Computed values

Crystal; Space group; Case; Functional; Remark; Result
Ba₃SnTeS₄; Cmcm; -; r2SCAN+rVV10; -; "energy above the hull (EAH) 10 meV atom⁻¹; cohesive energy 4.57 eV/atom; D_calc 4.66 g/cm3; DFT+SOC formation energy -1.793 eV/atom"
Ta3S2; Aem2; dilute O solute on S's site; r2SCAN meta-GGA; with a chemical potential of -2.18 eV for the replaced atom; solution enthalpy referenced to the pure solute element -3.88 eV
MgZnSe2; P-4m2; -; r2SCAN+rVV10; -; "rms atomic displacement of magnesium per Cartesian direction at 0 K 0.060 Å; rms atomic displacement of zinc per Cartesian direction at 0 K 0.050 Å; rms atomic displacement of selenium per Cartesian direction at 0 K 0.044 Å"
RbB₂NbO₆; R3̄; -; MACE-MPA-0 (machine-learned potential); doubtful; "single-crystal elastic constant C44 12.74 GPa; Poisson's ratio (Voigt–Reuss–Hill average) 0.251; polycrystalline longitudinal sound velocity 5.436 km/s; transverse acoustic velocity vT in polycrystalline form 3.136 km/s; Debye temperature derived from elastic moduli 430.5 K"